Computed values

With r2SCAN meta-GGA, we obtain for Y2Ni2Sn (P2/m) a unit-cell volume (5 atoms) of 101.1 Å³.
Calculations on La2N (R-3m, #166) with DFT (PBEsol) yield a cell volume V (hexagonal axes) of 227.8 Å³ and a number of atoms in the cell of 9.
Calculations on MoNbCSi (R3m, #160) with r2SCAN meta-GGA yield a unit cell volume (hexagonal axes, 12 atoms) of 163.6 Å³ and a volume per atom of 13.63 Å³.
With r2SCAN meta-GGA, we obtain for Yb2Na2B2TeO10 (P2_1/c, #14) a unit-cell volume of 399.2 Å³ and a number of formula units Z of 2.
Calculations on CsGeSe3 (P-1, #2) with r2SCAN+rVV10 yield a volume of the conventional unit cell of 337.2 Å³ and a number of atoms in the cell of 10.
With r2SCAN meta-GGA, we obtain for Ti3Al2Si4 (Amm2) a cell volume V (Z = 4) of 528.1 Å³.
Calculations on Mo2ZrHfO8 (C222, #21) with PET-OMat-S (machine-learned potential) yield a volume of the unit cell of 334.9 Å³, a number of formula units Z of 2 and a volume per atom of 13.95 Å³.
With DFT (PBE), we obtain for SnPb4Se5 (I4/mmm, #139) a cell volume (20 atoms) of 591.1 Å³.
With HISS, we obtain for hexagonal FeGe (P6/mmm) a cell volume V of 94.29 Å³ and a number of atoms in the cell of 6.
With DFT (PBE), we obtain for GaIn4Sb5 (Cm, #8) a conventional cell volume of 702.4 Å³ and a number of formula units Z of 2.
Calculations on Hg2CdS3 (Cc, #9) with PET-MAD-S 1.6+D3(BJ) (machine-learned potential) yield a volume of the unit cell of 611.3 Å³ and a number of formula units Z of 4.
Calculations on NbVCSi (R3m, #160) with PET-OMat-S (machine-learned potential) yield a volume of the unit cell (hexagonal axes, 12 atoms) of 155.9 Å³.
With MACE-MPA-0+D3(BJ) (machine-learned potential), we obtain for HfZr2Se3S3 (P1) a cell volume V (9 atoms) of 207.7 Å³.
Calculations on Pb6YSr (Fm-3m, #225) with HSE06 hybrid DFT yield a volume of the conventional unit cell (32 atoms) of 953.6 Å³ and a volume per atom of 29.80 Å³.
Calculations on BeZn3S4 (P-43m) with MACE-MPA-0+D3(BJ) (machine-learned potential) yield a cell volume V of 144.0 Å³, a number of atoms in the cell of 8 and a volume per atom of 18.00 Å³.
With r2SCAN meta-GGA, we obtain for VTiN2 (P4/mmm, #123) a unit-cell volume (4 atoms) of 37.12 Å³.
With r2SCAN meta-GGA, we obtain for Hf8Ra3N12 (P-3m1, #164) a cell volume V of 345.5 Å³ and a number of atoms in the cell of 23.
With DFT (PBE), we obtain for barium carbonate (BaCO3) (P2_13, #198) a unit-cell volume of 322.8 Å³ and a number of formula units Z of 4.
Calculations on potassium peroxochromate (K3Cr(O2)4) (I-42m, #121) with r2SCAN+U yield a conventional cell volume of 338.9 Å³, a number of atoms in the cell of 24 and a volume per atom of 14.12 Å³.
With r2SCAN meta-GGA, we obtain for AuZrMg2 (Pmc2_1, #26) a unit cell volume (Z = 18) of 1452 Å³.
With r2SCAN+rVV10, we obtain for SnPBr (P3m1, #156) a unit cell volume (3 atoms) of 89.49 Å³.
Calculations on Ag4Mg3Li (Im-3m, #229) with PET-OMat-S (machine-learned potential) yield a unit cell volume (Z = 2) of 288.5 Å³.
Calculations on NiCuO2 (C2/m, #12) with r2SCAN+U yield a unit cell volume of 76.80 Å³ and a number of formula units Z of 2.
With HISS, we obtain for Hg4ZnSe4Te (I-4m2, #119) a unit cell volume of 571.8 Å³, a number of formula units Z of 2 and a volume per atom of 28.59 Å³.